Simulation summary

CsTiPo2 [C2/c, no. 15] / r²SCAN+rVV10 / density-of-states mass of conduction electrons 5.2 m₀ / Nc at 300 K 2.9e+20 cm^-3 / splitting between the lowest CB and the next like-spin CB 0.27 eV / effective mass of holes 8.9 m₀ / m*_DOS,h 13 m₀ / effective density of states in the valence band at 300 K 1.2e+21 cm^-3
C4H4Mn3O10P2 [P-1, no. 2] / r²SCAN+U+rVV10 / density-of-states mass of conduction electrons 2.6 m₀ / Nc at 300 K 1.1e+20 cm^-3 / splitting between the lowest CB and the next like-spin CB 0.01 eV / energy separation to the opposite-spin conduction band minimum 0.23 eV / effective mass of holes 14 m₀ / m*_DOS,h 8.4 m₀
calcium lead cadmium chloride (Ca2PbCdCl8) [P2/m, no. 10] / r²SCAN+rVV10 / density-of-states mass of conduction electrons 3.0 m₀ / Nc at 300 K 1.3e+20 cm^-3 / energy distance from the lowest conduction band to the next 0.11 eV / effective mass of holes 1.3 m₀ / m*_DOS,h 1.7 m₀ / effective density of states in the valence band at 300 K 5.4e+19 cm^-3
silver manganese fluoride (AgMnF4) [P21/c, no. 14] / r²SCAN+U / density-of-states mass of conduction electrons 3.4 m₀ / Nc at 300 K 1.6e+20 cm^-3 / splitting between the lowest CB and the next like-spin CB 0.04 eV / energy separation to the opposite-spin conduction band minimum 1.68 eV / effective mass of holes 4.4 m₀ / m*_DOS,h 2.7 m₀
defect chalcopyrite CdAl2Te4 / r²SCAN+rVV10 / density-of-states mass of conduction electrons 0.46 m₀ / Nc at 300 K 7.7e+18 cm^-3 / energy distance from the lowest conduction band to the next 0.27 eV / effective mass of holes 0.81 m₀ / m*_DOS,h 2.1 m₀ / effective density of states in the valence band at 300 K 7.4e+19 cm^-3
TlNpVBr6 [P-31c] / r²SCAN+U+rVV10 / density-of-states mass of conduction electrons 17 m₀ / Nc at 300 K 1.8e+21 cm^-3 / splitting between the lowest CB and the next like-spin CB 0.00 eV / m*_DOS,h 15 m₀ / effective density of states in the valence band at 300 K 1.5e+21 cm^-3 / E(VB) − E(VB−1) in the spin channel of the valence-band maximum 0.00 eV
TlGeClF2 [P21/m, no. 11] / r²SCAN+rVV10 / density-of-states mass of conduction electrons 2.9 m₀ / Nc at 300 K 1.2e+20 cm^-3 / energy distance from the lowest conduction band to the next 0.00 eV / effective mass of holes 1.1 m₀ / m*_DOS,h 1.4 m₀ / effective density of states in the valence band at 300 K 4e+19 cm^-3
Rb6BaI8 [Fm-3m] / r²SCAN+rVV10 / density-of-states mass of conduction electrons 0.35 m₀ / Nc at 300 K 5.2e+18 cm^-3 / energy distance from the lowest conduction band to the next 0.24 eV / effective mass of holes 4.3 m₀ / m*_DOS,h 6.8 m₀ / effective density of states in the valence band at 300 K 4.5e+20 cm^-3
rubidium chromium selenide (RbCr3Se3) [P63/m, no. 176] / r2SCAN meta-GGA / density-of-states mass of conduction electrons 3.3 m₀ / Nc at 300 K 1.5e+20 cm^-3 / splitting between the lowest CB and the next like-spin CB 0.03 eV / effective mass of holes 6.4 m₀ / m*_DOS,h 9.3 m₀ / effective density of states in the valence band at 300 K 7.1e+20 cm^-3
C18H10Cl2N2O2 [P-1, no. 2] / r²SCAN+rVV10 / density-of-states mass of conduction electrons 5.0 m₀ / Nc at 300 K 2.8e+20 cm^-3 / energy distance from the lowest conduction band to the next 1.43 eV / effective mass of holes 2.9 m₀ / m*_DOS,h 2.5 m₀ / effective density of states in the valence band at 300 K 1e+20 cm^-3
palladium indium sulfide (PdIn10S10) [Pbam, no. 55] / r²SCAN+rVV10 / density-of-states mass of conduction electrons 0.19 m₀ / Nc at 300 K 2.1e+18 cm^-3 / energy distance from the lowest conduction band to the next 0.70 eV / effective mass of holes 1.6 m₀ / m*_DOS,h 2.1 m₀ / effective density of states in the valence band at 300 K 7.4e+19 cm^-3
copper cobalt bromide (CuCoBr4) [I-4, no. 82] / r²SCAN+U+rVV10 / density-of-states mass of conduction electrons 7.0 m₀ / Nc at 300 K 4.7e+20 cm^-3 / splitting between the lowest CB and the next like-spin CB 3.66 eV / energy separation to the opposite-spin conduction band minimum 2.07 eV / effective mass of holes 2.4 m₀ / m*_DOS,h 3.6 m₀
thallium rhodium molybdenum oxide (TlRhMo2O8) [P-3m1, no. 164] / r2SCAN meta-GGA / density-of-states mass of conduction electrons 14 m₀ / Nc at 300 K 1.3e+21 cm^-3 / energy distance from the lowest conduction band to the next 0.06 eV / effective mass of holes 2.7 m₀ / m*_DOS,h 9.0 m₀ / effective density of states in the valence band at 300 K 6.8e+20 cm^-3
Te6O11Br2 [Cmcm] / r²SCAN+rVV10 / density-of-states mass of conduction electrons 1.4 m₀ / Nc at 300 K 4.4e+19 cm^-3 / energy distance from the lowest conduction band to the next 0.09 eV / effective mass of holes 1.6 m₀ / m*_DOS,h 1.8 m₀ / effective density of states in the valence band at 300 K 6.3e+19 cm^-3
Rb5SbO5 [C2, no. 5] / r2SCAN meta-GGA / density-of-states mass of conduction electrons 0.43 m₀ / Nc at 300 K 7.1e+18 cm^-3 / energy distance from the lowest conduction band to the next 1.83 eV / effective mass of holes 6.4 m₀ / m*_DOS,h 14 m₀ / effective density of states in the valence band at 300 K 1.3e+21 cm^-3
indium chromium fluoride (In2CrF6) [P-1, no. 2] / r²SCAN+U / density-of-states mass of conduction electrons 1.1 m₀ / Nc at 300 K 2.8e+19 cm^-3 / splitting between the lowest CB and the next like-spin CB 0.33 eV / effective mass of holes 9.4 m₀ / m*_DOS,h 10 m₀ / effective density of states in the valence band at 300 K 8.1e+20 cm^-3
rubidium iron chloride (Rb3FeCl5) [I422, no. 97] / r²SCAN+U+rVV10 / density-of-states mass of conduction electrons 26 m₀ / Nc at 300 K 3.3e+21 cm^-3 / splitting between the lowest CB and the next like-spin CB 0.29 eV / m*_DOS,h 24 m₀ / effective density of states in the valence band at 300 K 2.9e+21 cm^-3 / E(VB) − E(VB−1) in the spin channel of the valence-band maximum 0.81 eV
NaNb6O15F [Amm2, no. 38] / r2SCAN meta-GGA / density-of-states mass of conduction electrons 1.5 m₀ / Nc at 300 K 4.4e+19 cm^-3 / energy distance from the lowest conduction band to the next 0.04 eV / effective mass of holes 3.6 m₀ / m*_DOS,h 4.4 m₀ / effective density of states in the valence band at 300 K 2.3e+20 cm^-3
potassium manganese hydride (K3MnH5) [I4/mcm, no. 140] / r2SCAN meta-GGA / density-of-states mass of conduction electrons 3.6 m₀ / Nc at 300 K 1.7e+20 cm^-3 / splitting between the lowest CB and the next like-spin CB 0.01 eV / effective mass of holes 16 m₀ / m*_DOS,h 26 m₀ / effective density of states in the valence band at 300 K 3.4e+21 cm^-3
MgP8N14 [Cmcm, no. 63] / r2SCAN meta-GGA / density-of-states mass of conduction electrons 0.86 m₀ / Nc at 300 K 2e+19 cm^-3 / energy distance from the lowest conduction band to the next 0.12 eV / effective mass of holes 2.9 m₀ / m*_DOS,h 6.2 m₀ / effective density of states in the valence band at 300 K 3.9e+20 cm^-3
potassium europium bromide (K2EuBr4) [Pbam, no. 55] / r²SCAN+rVV10 / density-of-states mass of conduction electrons 0.26 m₀ / Nc at 300 K 3.3e+18 cm^-3 / splitting between the lowest CB and the next like-spin CB 0.33 eV / energy separation to the opposite-spin conduction band minimum 0.20 eV / m*_DOS,h 33 m₀ / effective density of states in the valence band at 300 K 4.8e+21 cm^-3
FeGeSbO6 [P-31c] / r²SCAN+U / density-of-states mass of conduction electrons 19 m₀ / Nc at 300 K 2.1e+21 cm^-3 / splitting between the lowest CB and the next like-spin CB 0.00 eV / effective mass of holes 3.2 m₀ / m*_DOS,h 7.9 m₀ / effective density of states in the valence band at 300 K 5.6e+20 cm^-3
C14H16Cl2PtS2 [P-1] / r²SCAN+rVV10 / density-of-states mass of conduction electrons 5.0 m₀ / Nc at 300 K 2.8e+20 cm^-3 / energy distance from the lowest conduction band to the next 0.77 eV / effective mass of holes 49 m₀ / m*_DOS,h 16 m₀ / effective density of states in the valence band at 300 K 1.6e+21 cm^-3
Ag2GeO2F2 [C2/m, no. 12] / r2SCAN meta-GGA / density-of-states mass of conduction electrons 0.35 m₀ / Nc at 300 K 5.1e+18 cm^-3 / energy distance from the lowest conduction band to the next 4.20 eV / effective mass of holes 4.3 m₀ / m*_DOS,h 13 m₀ / effective density of states in the valence band at 300 K 1.2e+21 cm^-3
Na2MnSi2O6 [Pnnm] / r²SCAN+U / density-of-states mass of conduction electrons 0.46 m₀ / Nc at 300 K 7.8e+18 cm^-3 / splitting between the lowest CB and the next like-spin CB 1.20 eV / effective mass of holes 17 m₀ / m*_DOS,h 8.7 m₀ / effective density of states in the valence band at 300 K 6.5e+20 cm^-3
CaCrB3O7 [Cmme, no. 67] / r²SCAN+U / density-of-states mass of conduction electrons 2.2 m₀ / Nc at 300 K 8.5e+19 cm^-3 / splitting between the lowest CB and the next like-spin CB 0.53 eV / energy separation to the opposite-spin conduction band minimum 0.83 eV / effective mass of holes 3.6 m₀ / m*_DOS,h 2.0 m₀
Ba3Er2Cu2PtO10 [C2/m] / r2SCAN meta-GGA / density-of-states mass of conduction electrons 23 m₀ / Nc at 300 K 2.7e+21 cm^-3 / splitting between the lowest CB and the next like-spin CB 1.18 eV / effective mass of holes 6.8 m₀ / m*_DOS,h 5.9 m₀ / effective density of states in the valence band at 300 K 3.6e+20 cm^-3
cobalt iron chloride (CoFeCl4) [P-42c, no. 112] / r²SCAN+U+rVV10 / density-of-states mass of conduction electrons 4.9 m₀ / Nc at 300 K 2.7e+20 cm^-3 / splitting between the lowest CB and the next like-spin CB 0.00 eV / energy separation to the opposite-spin conduction band minimum 0.27 eV / effective mass of holes 5.5 m₀ / m*_DOS,h 5.6 m₀
tin vanadium chloride (Sn2VCl6) [P21/c, no. 14] / r²SCAN+U+rVV10 / density-of-states mass of conduction electrons 1.9 m₀ / Nc at 300 K 6.4e+19 cm^-3 / splitting between the lowest CB and the next like-spin CB 0.08 eV / effective mass of holes 37 m₀ / m*_DOS,h 16 m₀ / effective density of states in the valence band at 300 K 1.6e+21 cm^-3
potassium niobium thallium arsenide (K6NbTlAs4) [Pnma, no. 62] / r²SCAN+rVV10 / density-of-states mass of conduction electrons 2.3 m₀ / Nc at 300 K 8.7e+19 cm^-3 / energy distance from the lowest conduction band to the next 0.00 eV / effective mass of holes 4.4 m₀ / m*_DOS,h 8.9 m₀ / effective density of states in the valence band at 300 K 6.7e+20 cm^-3
Ag2Ni3(HPO4)(PO4)2 [Ima2, no. 46] / r²SCAN+U / density-of-states mass of conduction electrons 0.53 m₀ / Nc at 300 K 9.8e+18 cm^-3 / splitting between the lowest CB and the next like-spin CB 0.38 eV / effective mass of holes 2.8 m₀ / m*_DOS,h 4.1 m₀ / effective density of states in the valence band at 300 K 2.1e+20 cm^-3
Li4PoO5 [P-1, no. 2] / r2SCAN meta-GGA / density-of-states mass of conduction electrons 0.68 m₀ / Nc at 300 K 1.4e+19 cm^-3 / energy distance from the lowest conduction band to the next 1.12 eV / effective mass of holes 3.6 m₀ / m*_DOS,h 6.4 m₀ / effective density of states in the valence band at 300 K 4e+20 cm^-3